Computed values

Formula & Space group & Case & Method & Remark & Result \\
\hline
Cd$_{5}$TeS$_{4}$ & P3m1 & - & r2SCAN+rVV10 & - & S 3p electron count per atom (filled states) 5.2; centroid of the occupied S 3p PDOS (E$_{VBM}$ = 0) -3.41 eV \\
Cs2Rb2TeHI & Imm2 & - & GGA-PBEsol & - & m$_{h}$* (harmonic average over directions) 1.361 mₑ; arithmetic mean of the Voigt and Reuss shear moduli 5.73 GPa; modulus of elasticity (Hill average) 14.77 GPa; maximum phonon frequency at Γ (simulation cell) 675.3 1/cm; formation energy referenced to the I4mm phases of Cs$_{4}$TeHI and Rb$_{4}$TeHI 5.509 meV/atom; VRH Poisson's ratio 0.289 \\
V6IrSn & Pm-3 & - & r2SCAN meta-GGA & - & electric field gradient (EFG) V$_{zz}$ at vanadium nuclei 2.57 ×10²¹ V/m²; EFG asymmetry parameter η at the V site 0.87; size of the V NMR quadrupolar coupling C$_{Q}$ 3.24 MHz; highest NQR transition frequency for V 0.637 MHz; electric field gradient (EFG) V$_{zz}$ at iridium nuclei 0.00 ×10²¹ V/m²; electric field gradient (EFG) V$_{zz}$ at tin nuclei 0.00 ×10²¹ V/m² \\
ZnSrCsCl$_{5}$ & C2/c & - & HSE06 hybrid DFT & - & calculated smallest direct gap 6.19 eV; calculated band gap with SOC 6.16 eV \\
Ba2SrLu4O9 & R3 & - & rVV10 & doubtful: it includes the strain energy of another functional's geometry & E$_{f}$ -3.43 eV per atom \\
Y$_{4}$Te$_{3}$ & I$\bar{4}$3d & - & r2SCAN+rVV10 & - & shear modulus μ 37.5 GPa; E-modulus 96.2 GPa; Poisson's ratio 0.28; crystal density 6.53 g/cc; bulk modulus 73.8 GPa; elastic anisotropy (universal index) 0.94 \\
AuCuCs$_{2}$Cl$_{2}$Br$_{4}$ & I4/mmm & neutral cesium vacancy (V$_{\mathrm{Cs}}$), 30-atom cell & SCAN+rVV10 & doubtful: the moment doesn't fit the electron count, so bands are partly filled on this k-mesh & total magnetic moment per cell 0.778 μ_B; largest local spin magnetic moment μ$_{spin}$ 0.328 μ_B \\
InZn$_{8}$ & I4/mmm & - & r2SCAN meta-GGA & - & spectral width of the hyperbolic regime 0.00 eV; interband ε$_{2}$ averaged over 800–2500 nm 15 \\
InSb$_{2}$O$_{4}$Cl & P4/mmm & - & r2SCAN meta-GGA & - & size of the Sb NMR quadrupolar coupling C$_{Q}$ 268 MHz; highest NQR transition frequency for Sb 80.4 MHz; electric field gradient (EFG) V$_{zz}$ at oxygen nuclei -4.81 ×10²¹ V/m²; EFG asymmetry parameter η at the O site 0.92; size of the O NMR quadrupolar coupling C$_{Q}$ 2.98 MHz; highest NQR transition frequency for O 0.798 MHz \\
AlCu$_{2}$ & I4/mmm & on the lattice of Au2Al & GGA-PBEsol & without LO-TO splitting & highest-frequency Γ mode without LO–TO splitting 152 1/cm \\
TiPt$_{8}$/GaN(10$\bar{1}$0) stack & - & - & r2SCAN meta-GGA & - & interfacial energy γ 1.21 J m-2 \\
BiPd$_{9}$Fe$_{2}$ & I4/mmm & at 7.5 GPa & GGA-PBEsol & not the ground state & a 5.471 angstrom; cell parameter along the c axis 23.11 angstrom; crystal density 12.28 g/cc; mean nearest-neighbour distance 2.690 angstrom; distance from bismuth to the closest atom in its first coordination shell 2.736 angstrom; longest Bi–X distance (X = first-shell neighbor) 2.783 angstrom \\
Ga$_{8}$NiSc$_{2}$ & P4/mmm & - & r2SCAN meta-GGA & - & calculated VBM–CBM gap 0.00 eV \\
NaLaPbSeTe$_{2}$ & Cmcm & - & PET-OMAD-S (machine-learned potential) & - & wavenumber of the lowest-lying optical phonon at the Brillouin zone centre (negative if imaginary) -25.60 1/cm \\
Li3MnC & P4/nmm & - & r2SCAN meta-GGA & - & magnetization M 0.40 Bohr magnetons per atom \\
sinoite (disilicon dinitride oxide) & - & boron–vacancy complex (B$_{\mathrm{Si}}$–V$_{\mathrm{O}}$) & PBE0 & - & E(+1/0) - E$_{VBM}$ 3.21 eV; E(0/-1) - E$_{VBM}$ 4.30 eV \\
BaBi2O4 & C2/m & - & r2SCAN+rVV10 & - & elastic modulus c$_{11}$ 50.7 GPa; elastic modulus c$_{12}$ 18.5 GPa; elastic modulus c$_{13}$ 16.1 GPa; elastic modulus c$_{22}$ 124 GPa; elastic modulus c$_{23}$ 14.4 GPa; elastic modulus c$_{33}$ 34.4 GPa \\
LaCu3Al2 & Cmmm & - & r2SCAN meta-GGA & - & average partial charge on lanthanum by Bader partitioning 1.40 e; average partial charge on copper by Bader partitioning -0.88 e; average partial charge on aluminum by Bader partitioning 0.62 e \\
AlPdNb & Cmcm & - & r2SCAN meta-GGA & - & ⟨V$_{Bader}$⟩(Nb) 15.8 Å^3; ⟨V$_{Bader}$⟩(Pd) 21.8 Å^3; ⟨V$_{Bader}$⟩(Al) 9.1 Å^3 \\
chalcopyrite InAlAs2 & I-42d & Al vacancy & r2SCAN+rVV10 with HSE06 band edges & further charges may be stable & E(+1/-2) - E$_{VBM}$ 0.81 eV; E$_{CBM}$ - E(+1/-2) 0.82 eV; E(-2/-3) - E$_{VBM}$ 1.17 eV; E$_{CBM}$ - E(-2/-3) 0.47 eV \\
Np$_{2}$LiRbSe$_{4}$ & Cmcm & - & r2SCAN+rVV10 & - & electron m* (∥ a) 0.067 mₑ; m$_{e}$*[010] 0.76 mₑ \\
AlCo$_{8}$Mn$_{4}$Si$_{3}$ & Pm$\bar{3}$m & - & r2SCAN meta-GGA & - & volume 11.0 Å³ per atom \\
PdNiLaAs$_{2}$ & P4/nmm & - & r2SCAN meta-GGA & metallic, and in good metals electrons carry most of the heat & K/μ 2.29; speed of sound (longitudinal) 4.82 km s⁻¹; v$_{t}$ 2.53 km s⁻¹; mean sound velocity v$_{m}$ 2.83 km s⁻¹; Debye temp. 320 K; minimal lattice thermal conductivity (k$_{min}$) 0.79 W/(m K) \\
SnIn & C2/m & - & GGA-PBEsol & - & density of states within about 0.2 eV of the Fermi energy 0.474 states/eV per atom; average Fermi velocity 13.10 10⁵ m/s \\